| Crystal | Symmetry | Method | Remark | Result |
|---|---|---|---|---|
| Cu3Mg2O6 | P1 | r²SCAN | - | magnetic moment 0.00 μB/formula unit |
| Sr₆Zn₂Sn | Immm | r²SCAN | - | magnetic moment per formula unit 0.00 μB |
| L21 Ru₂MnSi | - | MS2 | in its own antiferromagnetic order | total magnetic moment per formula unit 0.00 Bohr magnetons |
| Ti₃ZnAl | Cmcm | r²SCAN | - | total spin moment 0.00 μB/formula unit |
| WMoAl2B2 | Amm2 | r²SCAN | - | total magnetic moment per formula unit 0.00 μB |
| CrNi₂Al₃ | P4/mmm | PBEsol | not the ground state | total magnetic moment per formula unit 0.00 Bohr magnetons |
| CaTiTeO₆ | P312 | HSE06 | - | total magnetic moment per formula unit 0.00 Bohr magnetons |
| PaTaO₅ | Pmma | r²SCAN | - | total magnetic moment per formula unit 0.00 μB |
| YMn3Ga2 | P6/mmm | r²SCAN | - | magnetic moment 0.00 μB per formula unit |
| Ca₃H₂CO₄ | C2 | r²SCAN | - | magnetic moment 0.00 μB/formula unit |
| Cu₂SnPS₄F | I4̄ | r²SCAN+rVV10 | - | total magnetic moment 0.00 μB/formula unit |
| Be5NiN3 | P-6m2 | r²SCAN | - | total moment μ_tot 0.17 μB per formula unit |
| AlTe | P-6m2 | HSE06+D3 | - | total magnetic moment per formula unit 0.00 μB |
| BiOF | Cmcm | r²SCAN+D4 | - | magnetic moment 0.00 μB/formula unit |
| L12 VNi₃ | Pm3̄m | PBEsol | other calculations of this phase find no net moment | net magnetic moment 1.04 μB per formula unit |
| Na6Mn2C2AsPO14 | Pm | r²SCAN | another spin order may be lower | net moment per formula unit 10.00 μB |
| LiBiHf₂O₆ | Pmc2₁ | r²SCAN | - | magnetic moment per formula unit 0.00 μB |
| KYHgTe₃ | Cmcm | r²SCAN+rVV10 | - | magnetic moment 0.00 μB per formula unit |
| NbNi₂Pt₈ | C2/m | r²SCAN | - | total spin moment per formula unit 2.82 μB |
| Mn3Fe3GaGe | P4mm | PBE | another spin order may be lower | net magnetic moment 11.88 μB/formula unit |
| RbPd₂Se₃ | R3̄m | r²SCAN+rVV10 | - | total spin moment 0.00 μB per formula unit |
| PbZn7(O2)8 | R-3 | r²SCANh | - | total magnetic moment 0.00 μB/formula unit |
| VO₂F | P2₁/c | r²SCAN+rVV10 | - | total spin moment 0.00 μB/formula unit |
| Fe2B2O5 | P-1 | vdW-DF3-opt2 | in its own antiferromagnetic order | net magnetic moment 0.00 μB/formula unit |
| half-Heusler MgNiSb | - | r²SCAN | - | total magnetic moment 0.00 μB per formula unit |
| CsGaHf₂O₆ | Immm | r²SCANh | - | total magnetic moment per formula unit 0.00 Bohr magnetons |
| Mg3HgO4 | Pmn21 | HSE06 | - | net moment per formula unit 0.00 μB |
| Ni₃Ru | R3̄m | PBE | another spin order may be lower | magnetic moment 1.21 μB per formula unit |
| CdZnSi₂As₄ | I4̄ | r²SCAN+rVV10 | - | magnetic moment 0.00 μB per formula unit |
| BaSrTiRuO₆ | F4̄3m | HSE06 | another spin order may be lower | magnetic moment 2.0 μB per formula unit |
| Pr₂Zn₂Al₄SiGe | Amm2 | PBEsol+SOC | another spin order may be lower | total magnetic moment per formula unit 4.60 Bohr magnetons |
| ZrMn₆Fe₆ | Cm | r²SCAN | - | magnetic moment per formula unit 19.48 μB |